{"compound": "La2In2Sn", "space_group": "Cmcm", "method": "r2SCAN", "magnetic moment [Bohr magnetons per atom]": 0.1}
{"compound": "AcH2(111) [Fm-3m]/TiN(100) [Fm-3m] junction", "method": "r2SCAN+rVV10", "work per unit area to separate the interface into two free surfaces [J m⁻²]": 1.13, "shortest interatomic distance across the interface [angstrom]": 1.91, "CPD [eV]": -0.472}
{"compound": "PaMnSi", "space_group": "Pnma", "method": "r2SCAN", "volume per atom [A^3/atom]": 18}
{"compound": "Fe7Co", "space_group": "P2/m", "method": "r2SCAN + SOC", "spin magnetisation [T]": 2.54}
{"compound": "NbRuCu4", "space_group": "F-43m", "method": "r2SCAN", "computed bandgap [eV]": 0.0}
{"compound": "FrAm(SeO4)2", "space_group": "P-1", "method": "HSE06", "computed bandgap [eV]": 3.4}
{"compound": "NbC(100) [Fm-3m]/RuB2(001) [Pmmn] junction", "method": "r2SCAN+rVV10", "work per unit area to separate the interface into two free surfaces [J m⁻²]": 2.49, "shortest interatomic distance across the interface [angstrom]": 2.24, "CPD [eV]": 0.0254}
{"compound": "TiFeCo2Ir2Ga2", "space_group": "P-4m2", "method": "r2SCAN", "bulk modulus K [GPa]": 213}
{"compound": "Rb2GeOTeSe", "space_group": "C2/m", "method": "r2SCAN+rVV10", "E above hull [meV per atom]": 63, "cohesion energy [eV/atom]": 3.53, "crystal density [g/cc]": 4.01, "ΔHf (incl. SOC) [eV/atom]": -1.232}
{"compound": "In6Sn2Bi", "space_group": "C2/c", "method": "r2SCAN", "mean net atomic charge of In from Bader analysis [e]": 0.12, "mean net atomic charge of Sn from Bader analysis [e]": -0.22, "mean net atomic charge of Bi from Bader analysis [e]": -0.30}
{"compound": "HfMn4Sn", "space_group": "F-43m", "method": "r2SCAN", "computed bandgap [eV]": 0.0}
{"compound": "Pt2CuSi4", "space_group": "R-3m", "method": "r2SCAN", "plasma frequency [eV]": 5.86, "root mean square (RMS) electron velocity on the Fermi surface [×10⁵ m/s]": 7.96, "product of resistivity and mean free path [×10⁻¹⁶ Ω m²]": 12.3, "lowest plasma frequency ωp [eV]": 4.27, "maximum plasma frequency [eV]": 6.51, "ρ0λ along the best axis [×10⁻¹⁶ Ω m²]": 10.2}
{"compound": "Se5S3", "space_group": "P1", "system": "at 2 GPa", "method": "r2SCAN+D3(BJ)", "lowest q = 0 optical phonon frequency ν_opt (minus sign if imaginary) [1/cm]": 32.16}
{"compound": "NbBr3F6", "space_group": "P-1", "method": "r2SCAN+rVV10", "E above hull [meV per atom]": 9, "cohesion energy [eV/atom]": 3.80, "crystal density [g/cc]": 3.68}
{"compound": "cubic perovskite barium stannate", "system": "Sn vacancy, in the growth that favours it most", "method": "r2SCAN with HSE06 band edges", "charge-state +4 formation energy (EF at the VB maximum) [eV]": 3.00, "charge-state +3 formation energy (EF at the VB maximum) [eV]": 3.56, "charge-state +1 formation energy (EF at the VB maximum) [eV]": 5.28, "charge-state 0 formation energy (EF at the VB maximum) [eV]": 6.59, "charge-state -1 formation energy (EF at the VB maximum) [eV]": 8.09, "charge-state -2 formation energy (EF at the VB maximum) [eV]": 9.69}
{"compound": "Au2PbP2", "space_group": "Cmcm", "method": "r2SCAN", "number of electrons in occupied 3p states per P atom": 3.5, "occupied P 3p band center relative to the Fermi level [eV]": -5.29}